Within DFT-r2SCAN, Mg₂NbO₃ [C2/m] is found to have an average Nb-site bond length (6 nearest neighbors) of 2.244 Å.